DFT results

Within r²SCAN, the (101) face of Sr29La2O32 (I4/mmm, #139) is found to have a surface energy σ of 0.96 J m⁻².
Within r²SCAN, the (0001) surface of Ti4AlC3 (P63/mmc) is found to have a surface energy σ of 2.13 J m⁻².
Within r²SCAN, the (110) face of Sc4TiNi5 (P4/mmm, #123) (no spin) is found to have a surface energy σ of 1.47 J m⁻².
The (010) face of marcasite-type RuAs2 (Pnnm, #58) was studied in r²SCAN, where its surface energy σ equals 1.44 J m⁻².
Within MACE-MPA-0 (machine-learned potential), the (11-20) face of PtNi2Cu3 (P3m1, #156) (7.8 Å film) is found to have a surface energy σ of 1.82 J m⁻².
The (110) face of MnRh2Ir2Ga3 (F-43m, #216) was studied in r²SCAN, where its surface energy σ equals 1.81 J m⁻².
The (100) face of FeCoHfSi2 (I-4m2, #119) (3.8 Å film) was studied in HSE (remark: doubtful: it includes the strain energy of another functional's geometry), where its surface energy σ equals 1.80 J m⁻².
Within r²SCAN+rVV10, the (001) face of Y4O3(O2)3 (P2/m, #10) is found to have a surface energy σ of 0.59 J m⁻².
The (321) face of Ir3CuAl4 (Im-3m, #229) was studied in r²SCAN, where its surface energy σ equals 1.86 J m⁻².
Within r²SCAN+rVV10, the (101) face of NaBiSe2 (P41212, #92) is found to have a surface energy σ of 0.38 J m⁻².
Within r²SCAN, the (100) face of CaTi6VN8 (Fm-3m, #225) is found to have a surface energy σ of 1.20 J m⁻².
The (001) face of åkermanite-type Ba2CoGe2O7 was studied in r²SCAN, where its surface energy σ equals 0.91 J m⁻².
Within r²SCAN+U, the (10-14) face of ilmenite-type CuVO3 (R-3, #148) is found to have a surface energy σ of 0.53 J m⁻².
Within r²SCAN+U, the (11-1) face of MnFe(BO3)2 (P-1, #2) (top layer 2 O, then MnFeB2O2) is found to have a surface energy σ of 0.74 J m⁻².
The (132) face of La2Zr2O7 (C2/m, #12) was studied in r²SCAN, where its surface energy σ equals 1.01 J m⁻².
The (01-12) face of Sr5Cr5O14 (R-3m, #166) was studied in r²SCAN, where its surface energy σ equals 0.96 J m⁻².